First-principles data

| Compound | Symmetry | Case | Theory | Remark | Result |
|---|---|---|---|---|---|
| rutile germanium dioxide | - | complex formed by germanium-site arsenic and germanium-site arsenic | HSE06 | - | (+2/0) thermodynamic transition level above the valence band edge 3.12 eV; (+2/0) thermodynamic transition level below the conduction band edge 0.62 eV |
| InGa7O12 | P-1 | interstitial Ga | r²SCAN with HSE06 band edges | further charges may be stable | (+3/+1) thermodynamic transition level above the valence band edge 3.54 eV |
| Ca2Ge7O16 | P-4b2 | oxygen vacancy, 8i site at (0.0, 0.38, 0.25) | r²SCAN with HSE06 band edges | further charges may be stable | (+2/0) thermodynamic transition level above the valence band edge 2.79 eV; (+2/0) thermodynamic transition level below the conduction band edge 2.27 eV |
| alpha-quartz silica | P3_221 | complex formed by silicon-site zirconium and interstitial fluorine | HSE06 | Zr_Si–F_i can rearrange into a lower defect | (0/-1) thermodynamic transition level above the valence band edge 1.94 eV; (0/-1) thermodynamic transition level below the conduction band edge 5.85 eV |
| KSrF3 | Pmmn | fluorine vacancy, site multiplicity 2, Wyckoff letter b, coordinates 0.25, 0.75, 0.09 | r²SCAN with HSE06 band edges | By its imaginary polar vibration the perfect crystal would distort at 0 K, and these numbers are for the undistorted form | (+1/0) thermodynamic transition level above the valence band edge 6.87 eV; (+1/0) thermodynamic transition level below the conduction band edge 1.36 eV; (0/-1) thermodynamic transition level above the valence band edge 7.96 eV; (0/-1) thermodynamic transition level below the conduction band edge 0.27 eV |
| TlAlSiO4 | Pnma | Tl vacancy | HSE06 | further charges may be stable | (0/-1) thermodynamic transition level above the valence band edge 0.82 eV; (0/-1) thermodynamic transition level below the conduction band edge 4.00 eV |
| monoclinic zirconia | P2_1/c | complex formed by zirconium-site lanthanum and an oxygen vacancy | HSE06 | - | (+2/+1) thermodynamic transition level above the valence band edge 0.25 eV; (+2/+1) thermodynamic transition level below the conduction band edge 4.96 eV; (+1/0) thermodynamic transition level above the valence band edge 3.94 eV; (+1/0) thermodynamic transition level below the conduction band edge 1.27 eV; (0/-1) thermodynamic transition level above the valence band edge 4.51 eV; (0/-1) thermodynamic transition level below the conduction band edge 0.69 eV |
| zinc blende gallium arsenide | - | complex formed by gallium-site magnesium and arsenic-site silicon | HSE06 | - | (0/-1) thermodynamic transition level above the valence band edge 0.11 eV; (0/-1) thermodynamic transition level below the conduction band edge 1.24 eV; (-1/-2) thermodynamic transition level above the valence band edge 0.80 eV; (-1/-2) thermodynamic transition level below the conduction band edge 0.55 eV |
| Cu2HgSiTe3S | Cm | copper-site magnesium | r²SCAN+rVV10 with HSE06 band edges | - | (+1/0) thermodynamic transition level above the valence band edge 0.78 eV; (+1/0) thermodynamic transition level below the conduction band edge 0.01 eV |
| hafnium silicate (HfSiO4) | I4_1/amd | complex formed by oxygen-site nitrogen and silicon on the hafnium site | r2SCAN | N_O–Si_Hf(+4) may not be converged | (+4/+3) thermodynamic transition level above the valence band edge -0.10 eV |
| ScAl3N4 | Cm | interstitial N | HSE06 | - | (-1/-3) thermodynamic transition level above the valence band edge 4.39 eV; (-1/-3) thermodynamic transition level below the conduction band edge 0.64 eV |
| barium arsenate (Ba3(AsO4)2) | R-3m | interstitial hydrogen | HSE06 | - | (+1/-1) thermodynamic transition level above the valence band edge 4.34 eV; (+1/-1) thermodynamic transition level below the conduction band edge 1.94 eV |
| BaCa2MgSi2O8 | P-3 | oxygen vacancy, 6g site at (0.12, 0.35, 0.68) | DD-RSH-CAM | further charges may be stable | (+2/0) thermodynamic transition level above the valence band edge 4.93 eV; (+2/0) thermodynamic transition level below the conduction band edge 3.88 eV; (0/-2) thermodynamic transition level above the valence band edge 8.04 eV; (0/-2) thermodynamic transition level below the conduction band edge 0.77 eV |
| In3SbSe6 | P21/m | Se vacancy, site 2e at 0.64 0.25 0.06 | HSE06 | further charges may be stable; By its imaginary polar vibration the perfect crystal would distort at 0 K, and these numbers are for the undistorted form | (+2/0) thermodynamic transition level above the valence band edge 0.59 eV; (+2/0) thermodynamic transition level below the conduction band edge 0.54 eV |
| zinc gallate (ZnGa2O4) | Imma | oxygen vacancy, site multiplicity 8, Wyckoff letter h, frac. coords 0 0.01 0.24 | DD-RSH-CAM | further charges may be stable | (+2/+1) thermodynamic transition level above the valence band edge 3.38 eV; (+2/+1) thermodynamic transition level below the conduction band edge 1.49 eV; (+1/0) thermodynamic transition level above the valence band edge 3.42 eV; (+1/0) thermodynamic transition level below the conduction band edge 1.45 eV |
| Sr2AlGeP | P2_1/m | germanium on the phosphorus site | DD-RSH-CAM | - | (0/-1) thermodynamic transition level above the valence band edge 0.51 eV; (0/-1) thermodynamic transition level below the conduction band edge 0.15 eV |
| kesterite AgCuZnSnSe4 | - | copper-site magnesium | HSE06 | - | (+1/0) thermodynamic transition level above the valence band edge 0.79 eV; (+1/0) thermodynamic transition level below the conduction band edge 0.00 eV |
| strontium tungstate (SrWO4) | P4/nbm | strontium-site samarium | r²SCAN with HSE06 band edges | further charges may be stable; 4f levels left out | (+1/0) thermodynamic transition level above the valence band edge 4.23 eV; (+1/0) thermodynamic transition level below the conduction band edge 1.11 eV |
| orthorhombic Y2TiO5 | Pnma | Mg on Y's site, site 4c at 0.12 0.25 0.22 | DD-RSH-CAM | - | (0/-1) thermodynamic transition level above the valence band edge 2.06 eV; (0/-1) thermodynamic transition level below the conduction band edge 4.85 eV |
| BaAgSeF | P4/nmm | selenium vacancy | HSE06 | - | (+2/+1) thermodynamic transition level above the valence band edge 0.76 eV; (+2/+1) thermodynamic transition level below the conduction band edge 1.51 eV; (+1/0) thermodynamic transition level above the valence band edge 0.80 eV; (+1/0) thermodynamic transition level below the conduction band edge 1.47 eV |
| amorphous La–Al–O (20 at.% La, 20 at.% Al and 60 at.% O) | - | aluminum vacancy, mean across sites | r2SCAN | the same calculation in HSE06 failed its lab check; a learned potential made the glass | (-1/-2) thermodynamic transition level above the valence band edge 1.44 eV; (-2/-3) thermodynamic transition level above the valence band edge 0.78 eV; (-1/-3) thermodynamic transition level above the valence band edge 1.11 eV |
| ordered AgGa0.5Al0.5S2 | I-4 | gallium-site silicon | r²SCAN with HSE06 band edges | further charges may be stable | (+1/-1) thermodynamic transition level above the valence band edge 2.62 eV; (+1/-1) thermodynamic transition level below the conduction band edge 0.09 eV |
| ferroelectric orthorhombic hafnium oxide | - | complex formed by hafnium-site titanium and hafnium-site zirconium | HSE06 | - | (+2/+1) thermodynamic transition level above the valence band edge 0.39 eV; (+2/+1) thermodynamic transition level below the conduction band edge 5.69 eV; (+1/0) thermodynamic transition level above the valence band edge 0.52 eV; (+1/0) thermodynamic transition level below the conduction band edge 5.56 eV; (0/-1) thermodynamic transition level above the valence band edge 3.72 eV; (0/-1) thermodynamic transition level below the conduction band edge 2.37 eV |
| ScSbTe3 | Pnma | scandium vacancy | HSE06 | - | (+1/-1) thermodynamic transition level above the valence band edge 0.41 eV; (+1/-1) thermodynamic transition level below the conduction band edge 0.74 eV; (-1/-3) thermodynamic transition level above the valence band edge 0.69 eV; (-1/-3) thermodynamic transition level below the conduction band edge 0.46 eV |
| chalcopyrite In0.5Ga0.5P | - | indium vacancy | r²SCAN with HSE06 band edges | - | (+3/+1) thermodynamic transition level above the valence band edge 0.37 eV; (+3/+1) thermodynamic transition level below the conduction band edge 1.59 eV; (-2/-3) thermodynamic transition level above the valence band edge 1.22 eV; (-2/-3) thermodynamic transition level below the conduction band edge 0.75 eV |
| BaP3 | C2/m | phosphorus-site oxygen, crystallographic position 8j, x/a = 0.08, y/b = 0.27, z/c = 0.71 | r²SCAN+rVV10 with HSE06 band edges | further charges may be stable | (+1/-1) thermodynamic transition level above the valence band edge 0.74 eV; (+1/-1) thermodynamic transition level below the conduction band edge 0.43 eV |
| corundum (alumina) | - | complex formed by aluminum-site calcium and aluminum-site lanthanum | HSE06 | the host may rearrange around Ca_Al–La_Al(+1) | (+2/+1) thermodynamic transition level above the valence band edge 0.39 eV; (+2/+1) thermodynamic transition level below the conduction band edge 7.72 eV; (+1/0) thermodynamic transition level above the valence band edge 0.72 eV; (+1/0) thermodynamic transition level below the conduction band edge 7.38 eV |
| MgCdO2 | R3m | In on Cd's site | DD-RSH-CAM | - | (+1/0) thermodynamic transition level above the valence band edge 3.40 eV; (+1/0) thermodynamic transition level below the conduction band edge 0.06 eV |
| Y4Ga2O9 | P2_1/c | gallium vacancy, Wyckoff position 4e at (0.09, 0.67, 0.39) | r²SCAN with HSE06 band edges | further charges may be stable | (+3/+2) thermodynamic transition level above the valence band edge 0.91 eV; (+3/+2) thermodynamic transition level below the conduction band edge 4.43 eV; (+2/+1) thermodynamic transition level above the valence band edge 0.95 eV; (+2/+1) thermodynamic transition level below the conduction band edge 4.39 eV; (+1/0) thermodynamic transition level above the valence band edge 1.66 eV; (+1/0) thermodynamic transition level below the conduction band edge 3.68 eV |
| alpha-calcium fluoride | - | complex formed by a fluorine vacancy and interstitial hydrogen | r2SCAN | the atom fills the vacancy | (+2/0) thermodynamic transition level above the valence band edge 3.55 eV |
| Y2Hf2O5Se2 | I4/mmm | oxygen vacancy, 8g site at (0, 0.5, 0.1) | DD-RSH-CAM | further charges may be stable | (+2/+1) thermodynamic transition level above the valence band edge 1.22 eV; (+2/+1) thermodynamic transition level below the conduction band edge 2.39 eV; (+1/0) thermodynamic transition level above the valence band edge 1.79 eV; (+1/0) thermodynamic transition level below the conduction band edge 1.83 eV |
| orthorhombic dicalcium germanide | - | germanium-site nitrogen | r²SCAN with HSE06 band edges | - | (+1/0) thermodynamic transition level above the valence band edge 0.44 eV; (+1/0) thermodynamic transition level below the conduction band edge 0.30 eV |